First-principles data

H2CoO2 in P-3m1; optB88-vdW; unit-cell volume (5 atoms): 38.74 Å³
Li3Fe3Te2O12 in P1; r²SCAN; unit-cell volume: 202.6 Å³; number of atoms in the cell: 20
LiAgBr2 in I41/amd; r²SCAN+rVV10; unit-cell volume: 356.2 Å³; number of formula units Z: 4
BiSbS3 in R3m; PBE+D3(BJ); unit-cell volume (hexagonal axes): 368.7 Å³; number of formula units Z: 3
Sc4AlInN6 in Cm, #8; vdW-DF-cx; unit-cell volume: 266.5 Å³; number of formula units Z: 2
Hf2Br5Cl in Amm2; rVV10; unit-cell volume: 471.1 Å³; number of formula units Z: 2
TaMo6 in Fmmm; EAM (force field); unit-cell volume: 445.3 Å³; number of formula units Z: 4
Na2AlScSe4 in P2/m, #10; r²SCAN; unit-cell volume (Z = 1): 176.0 Å³; volume per atom: 22.00 Å³
Li4RhH4 in I4/m, #87; PBEsol; unit-cell volume (18 atoms): 156.2 Å³; volume per atom: 8.680 Å³
YWN2 in Pnma, #62; r²SCAN; unit-cell volume (Z = 4): 191.5 Å³
V2MoPb in Ama2, #40; r²SCAN; unit-cell volume: 257.5 Å³; number of atoms in the cell: 16
HgGeBi2 in I-42d, #122; PBEsol; unit-cell volume: 551.0 Å³; number of atoms in the cell: 16
Ta2MnRu in P4/mmm, #123; PET-OMat-S (machine-learned potential); unit-cell volume: 60.52 Å³; number of atoms in the cell: 4
Zr3Co4Ge4 in Immm, #71; SevenNet-0 (machine-learned potential); unit-cell volume: 335.9 Å³; number of formula units Z: 2; volume per atom: 15.27 Å³
Na2CoSnO4 in C2/m, #12; PET-OMat-S (machine-learned potential); unit-cell volume: 189.0 Å³; number of formula units Z: 2
CsRbGe2Br6 in Fm-3m, #225; HSEsol; unit-cell volume: 1306 Å³; number of formula units Z: 4